Calculated properties

Tl3CmCl6 (P21/c) / r²SCAN+rVV10 / energy above hull 49 meV/atom / cohesive energy 3.67 eV/atom / density 5.72 g/cm³ / net moment 7 μB per formula unit / formation energy with spin-orbit coupling -1.699 eV/atom
zinc manganese gallium selenide ZnMnGa4Se8 (C2), 300 K / r²SCAN+rVV10 / lattice thermal conductivity within one 100 nm grain (a) 3.0 W/(m K) / lattice thermal conductivity within one 100 nm grain (b) 3.9 W/(m K) / lattice thermal conductivity within one 100 nm grain (c) 2.8 W/(m K)
YZr2Cu6 (P6/mmm) / DFT-r2SCAN / field gradient Vzz (Y) 8.92 ×10²¹ V/m² / field gradient's asymmetry (Y) 0.00 / field gradient Vzz (Zr) 0.70 ×10²¹ V/m² / field gradient's asymmetry (Zr) 0.00 / quadrupole coupling size (Zr) 2.97 MHz / highest NQR line (Zr) 0.892 MHz
niobium nitride/diamond (001) stack / DFT-r2SCAN / interface energy 3.87 J/m²
YMoC2 (Pnma) / DFT-r2SCAN / states at the Fermi level 0.33 per eV per atom
Pd-Au-In compound PdAu3In2 (C2/m) / DFT-r2SCAN / energy of formation -0.23 eV per atom
potassium nickel bromide K2NiBr5 (P4/mmm) / DFT-r2SCAN / Neel temperature 317 K / mean field temperature 537 K / magnon bandwidth 430 meV / fastest magnon speed 200 km/s / slowest magnon speed 110 km/s
NbSbF10 (P-1) / r²SCAN+rVV10 / rms displacement at 298 K (Nb, a) 0.116 Å / rms displacement at 298 K (Nb, b) 0.132 Å / rms displacement at 298 K (Nb, c) 0.143 Å / rms displacement at 298 K (Sb, a) 0.118 Å / rms displacement at 298 K (Sb, b) 0.129 Å / rms displacement at 298 K (Sb, c) 0.139 Å
Mg-Rh-Bi compound Mg2RhBi2 (I4_1/amd) / r²SCAN+rVV10 / permittivity at 633 nm (ε1) -5.1 / permittivity at 633 nm (ε2) 21
niobium chromium carbide Nb3CrC4 (Pm-3m), biaxially strained by +2% in the (001) plane / AM05 / density of states within about 0.2 eV of the Fermi level 0.371 states/eV per atom / spin polarisation near the Fermi level 2.53 % / largest spin moment on one atom 2.102 μB / energy relative to the unstrained cell 18.86 meV/atom / mean in-plane stress, positive in tension 13.66 GPa
Mn-Fe-Ga compound Mn2FeGa3 (P4/mmm) / DFT-PBEsol / net moment 0.33 μB per atom
SrCoNi (Imma) / r²SCAN+SOC / orbital moments (spins along c, Ni) 0.021 μB / orbital moments (spins along c, Co) 0.082 μB